Formula & Space group & Functional & Result \\
\hline
PbHfO2S & P4/mmm & r²SCAN & unit cell volume (Z = 1) 87.19 Å³ \\
BaGa2Sb & P4mm & GGA-PBEsol & unit-cell volume 114.2 Å³; number of formula units Z 1 \\